Calculated properties

AgCo2CrSe4 (C2/m, no. 12) by r2SCAN meta-GGA => largest atomic magnetic moment 2.90 μ_B, magnetisation μ_0M 0.00 T, energy by which FM order is favored over the best competing order -72 meV per magnetic atom